First-principles data

Cs2HfF6 in #164 | vdW-DF-C09 | cell volume V (9 atoms): 162.3 Å³
Cs3H2I in #164 | DFT-PBEsol | unit cell volume (Z = 1): 230.1 Å³
Pt2Hf5N4 in #166 | DFT (r2SCAN) | unit cell volume (hexagonal axes): 443.8 Å³ | number of formula units Z: 3 | volume per atom: 13.45 Å³
Hf3TaP in #221 | WC | volume of the conventional unit cell: 106.9 Å³ | number of atoms in the cell: 5
HgTeI in C2/m | r2SCAN+rVV10 | unit cell volume: 441.2 Å³ | number of atoms in the cell: 12 | volume per atom: 36.77 Å³
MgPbHg6Se8 in #6 | PET-OMat-S (machine-learned potential) | cell volume V: 503.1 Å³ | number of formula units Z: 1
AgSbF4 in #123 | DFT-PBEsol | conventional cell volume (Z = 1): 86.58 Å³
GaBPSb in #24 | DFT (LDA) | unit cell volume: 292.1 Å³ | number of atoms in the cell: 16
ErCoSi in #129 | SevenNet-0 (machine-learned potential) | unit cell volume: 104.0 Å³ | number of atoms in the cell: 6 | volume per atom: 17.33 Å³
RhCo3Ni4Al8 in #123 | DFT (r2SCAN) | cell volume V (Z = 1): 188.3 Å³ | volume per atom: 11.77 Å³
VNbO4 in #65 | PET-OMat-S (machine-learned potential) | conventional cell volume (Z = 2): 139.5 Å³
LaNbF7 in P21/c | r2SCAN+rVV10 | unit cell volume (Z = 4): 456.1 Å³